Computed values

Crystal	Functional	Remark	Result
hexagonal ruthenium(10-10) with a Heusler Co2FeSi(100) overlayer	r2SCAN+rVV10	-	work of separation 5.33 J m⁻²; shortest interatomic distance across the interface 2.45 Å; ΔΦ (Co2FeSi relative to Ru) -0.582 eV
Pm-3m TiRu(111) on P63/mmc Na3P(0001)	r2SCAN+rVV10	this method failed a lab check: work of separation	work of separation 1.76 J m⁻²
fcc copper(110) with a cubic Mo3Ga(100) overlayer, lattice match 4	r2SCAN+rVV10	-	work of separation 3.88 J m⁻²; shortest interatomic distance across the interface 2.39 Å; ΔΦ (Mo3Ga relative to Cu) -0.383 eV
fcc rhodium(110) with an orthorhombic Ti3B4(001) overlayer	r2SCAN+rVV10	-	work of separation 5.19 J m⁻²; shortest interatomic distance across the interface 2.19 Å; ΔΦ (Ti3B4 relative to Rh) -0.836 eV
R-3m Sr2NBr(0001) on P63mc ZnO(0001)A	r2SCAN+rVV10	-	work of separation 0.971 J m⁻²; shortest interatomic distance across the interface 2.45 Å
brownmillerite-type dicalcium aluminate (010) with a tetragonal zirconia(100) overlayer	r2SCAN+rVV10	-	work of separation 1.98 J m⁻²; shortest interatomic distance across the interface 1.79 Å; interface dipole -0.53 eV
cubic SiGe(110) with a hexagonal scandium diboride (10-11) overlayer	r2SCAN+rVV10	this method failed a lab check: work of separation	work of separation 2.37 J m⁻²
monoclinic tantalum pentoxide (100) with a rhombohedral MgB9N(0001) overlayer	r2SCAN+rVV10	-	work of separation 1.48 J m⁻²; shortest interatomic distance across the interface 1.42 Å; interface dipole -0.934 eV
cubic indium phosphide (111)B with a rhombohedral RbErS2(0001) overlayer, lattice match 2	r2SCAN+rVV10	-	work of separation 0.757 J m⁻²; shortest interatomic distance across the interface 2.62 Å; interface dipole -3.59 eV
P6/mmm LaCu2(10-10) on Pm-3m BaSnO3(110), fit 2	r2SCAN+rVV10	this method failed a lab check: work of separation	work of separation 3.06 J m⁻²
tetragonal palladium sulfide (110) with a cubic rubidium oxide (110) overlayer	r2SCAN+rVV10	-	work of separation 1.30 J m⁻²; shortest interatomic distance across the interface 1.58 Å; interface dipole -3.43 eV
delafossite PtCoO2(0001) with a cubic iridium(111) overlayer	r2SCAN+rVV10	-	work of separation 6.18 J m⁻²; shortest interatomic distance across the interface 2.74 Å; ΔΦ (Ir relative to PtCoO2) 0.27 eV
palladium(001) on molybdenum monocarbide (10−11) (tungsten carbide structure)	r2SCAN+rVV10	-	work of separation 4.50 J m⁻²; min(W_sep, 2γ_metal) 4.20 J m⁻²; contact angle (CA) 0 °; interfacial spacing d 2.01 Å
tetragonal tristrontium silicate (110) with a palmierite-type strontium orthovanadate (0001) overlayer	r2SCAN+rVV10	-	work of separation 1.28 J m⁻²; shortest interatomic distance across the interface 2.28 Å; interface dipole -0.25 eV
loellingite iron diarsenide (010) with an orthorhombic distrontium germanide (100) overlayer	r2SCAN+rVV10	-	work of separation 1.40 J m⁻²; shortest interatomic distance across the interface 2.61 Å; interface dipole -2.72 eV
tetragonal Si3Ge(112) [diamond structure (110)] with a scheelite calcium tungstate (001) overlayer	r2SCAN+rVV10	-	work of separation 0.582 J m⁻²; shortest interatomic distance across the interface 1.75 Å; interface dipole -1.31 eV